Crystal, Symmetry, Method, Result
Nb2Ti3Sr4O15, R-3m, HSE06 hybrid DFT, cell volume V (hexagonal axes) 900.0 Å³; number of formula units Z 3; volume per atom 12.50 Å³
Al4Zn3Ca, P4/mmm, vdW-DF3-opt1, unit-cell volume (Z = 1) 145.7 Å³